Simulation summary

Task: estimate the r2SCAN and r2SCAN+rVV10 result for HgCdTe2 [Pmn21].
Answer: highest polar longitudinal optical phonon frequency 157 cm-1

Q: What does optPBE-vdW give for Pd2Co3In3 [P-62m]?
A: The average DOS within approximately ±0.2 eV of the Fermi level is 1.026 states/eV per atom, the spin polarization ratio near the Fermi energy is -65.59 % and the largest single-site spin moment (m_max) is 1.395 μB.

Q: What does r²SCAN give for EuIrGe2 [Cmcm]?
A: The Vzz(Eu) is 4.86 ×10²¹ V/m², the magnitude of e²qQ/h at the Eu site is 106 MHz and the Eu NQR frequency ν_NQR (highest line) is 31.7 MHz.

Q: What does HSE give for TlCuZrS3 [Cmcm]?
A: The theoretical minimum direct band gap is 1.57 eV and the theoretical band gap in the presence of spin-orbit coupling is 1.54 eV.

Q: What does HSE give for MgLu2SiO6 [R-3]?
A: The theoretical band gap is 7.0 eV.

Q: What does r²SCAN give for GdBi2O4Cl [P4/mmm] (remark: without LO-TO splitting)?
A: The top zone-centre optical mode is 540 cm-1.

Task: estimate the r²SCAN result for a dilute solid solution of iron in Ti2In5 [P4/mbm] (remark: it replaces In; with a chemical potential of -0.24 eV for the replaced atom).
Answer: solution energy relative to the elemental solute 0.50 eV

Task: estimate the r2SCAN+rVV10 result for a cubic CdS(100)/cubic GaAs(100) stack, fit 2.
Answer: VBM of CdS relative to GaAs -1.00 eV